DFT results

Calculations on tetragonal LiCuInGaTe$_{4}$ (space group I-4) with PET-OMat-S (machine-learned potential) yield an elastic constant C$_{44}$ of 20.75 GPa, a maximum zone-centre vibrational frequency of the computational cell of 345.5 cm-1, an energy relative to the composition-weighted average of Cu$_{2}$InGaTe$_{4}$ and Li$_{2}$InGaTe$_{4}$ in their I-4 forms of 8.682 meV/atom, a ν (Hill average) of 0.295, a speed of sound (longitudinal, polycrystalline) of 3.275 km/s and a polycrystalline shear wave velocity of 1.765 km/s.